{"compound": "Ag₂O₉Ti₄", "space_group": "C2/m, No. 12", "system": "interstitial H (Hᵢ)", "method": "DD-RSH-CAM", "transition level above valence band (+1/0) [eV]": 2.85, "transition level below conduction band (+1/0) [eV]": 1.39, "transition level above valence band (0/-1) [eV]": 4.08}
{"compound": "K₂Mn(SO₄)₂·2H₂O", "space_group": "P1̄, No. 2", "method": "r2SCAN+rVV10", "formation energy [eV per atom]": -1.68, "measured": "K2Mn(SO4)2(H2O)2 (phase not stated): formation enthalpy = -743.7 kcal/mol (298 K)"}
{"compound": "PtRu₂Sc₄Sn", "space_group": "R3̄m, No. 166", "method": "DFT (r2SCAN)", "bulk modulus [GPa]": 134}
{"compound": "Cl₄CsP", "space_group": "C2/m, No. 12", "method": "r2SCAN+rVV10", "electron mass (along b) [m_e]": 1.0, "electron mass (at 13° from [10−1]) [m_e]": 1.9, "electron mass (at 20° from the normal to the bc plane) [m_e]": 7.8}
{"compound": "As₃ClMn₅O₁₂", "space_group": "P6₃/m, No. 176", "method": "r2SCAN+U", "field gradient Vzz (As) [×10²¹ V/m²]": -3.16, "field gradient's asymmetry (As)": 0.73, "quadrupole coupling size (As) [MHz]": 23.8, "highest NQR line (As) [MHz]": 12.9, "field gradient Vzz (Cl) [×10²¹ V/m²]": -12.7, "field gradient's asymmetry (Cl)": 0.00}
{"compound": "Gd₂Mn₃S₁₂Sb₄", "space_group": "P1̄, No. 2", "method": "r2SCAN with spin–orbit coupling", "orbital moments (spins along [0.04 0.31 1], Gd) [μB]": 0.013, "orbital moments (spins along [0.13 1 −0.16], Gd) [μB]": 0.015}
{"compound": "Nb₃O₂₄Sc₁₁", "space_group": "P1, No. 1", "system": "Zr replacing Sc (ZrSc), 1a site at x = 0.51, y = 0.51, z = 0.5, growth conditions giving the lowest defect formation energy", "method": "r2SCAN with HSE06 band edges", "remark": "further charges may be stable", "formation energy with Fermi level at valence band top (charge +1) [eV]": -3.85}
{"compound": "GeIrSn₂Sr", "space_group": "I4mm, No. 107", "method": "DFT (r2SCAN)", "absorption of a small sphere in water (400 to 700 nm) [μm²/μm³]": 17, "absorption of a small sphere in water (700 to 1350 nm) [μm²/μm³]": 4.9}
{"compound": "Ti2MoAu", "space_group": "Fm-3m", "system": "(110) surface, 11.1 Å film", "method": "DFT (LDA)", "density of states within about 0.2 eV of the Fermi level [states/eV per atom]": 0.869}
{"compound": "IrPd₂Te₄", "space_group": "C2/m, No. 12", "method": "DFT (r2SCAN)", "remark": "elastically unstable", "elastic constant (C11) [GPa]": 135, "elastic constant (C12) [GPa]": 77.6, "elastic constant (C13) [GPa]": 58.5, "elastic constant (C22) [GPa]": 142, "elastic constant (C23) [GPa]": 75.6, "elastic constant (C33) [GPa]": 142}
{"compound": "CuLaMnP₂", "space_group": "I4̄m2, No. 119", "method": "DFT (r2SCAN)", "volume [Å³ per atom]": 17.9}
{"compound": "B₂CaGeO₆", "space_group": "R3̄, No. 148", "system": "F replacing O (FO)", "method": "r2SCAN with HSE06 band edges", "zero phonon line (hole capture at charge -1) [eV]": 4.61, "relaxation energy (hole capture at charge -1) [eV]": 1.74, "mean phonon energy (hole capture at charge -1) [meV]": 69, "lower bound on the Huang Rhys factor (hole capture at charge -1)": 25.2, "classical barrier to nonradiative capture (hole capture at charge -1) [eV]": 1.18, "emission peak if radiative (hole capture at charge -1) [eV]": 2.87}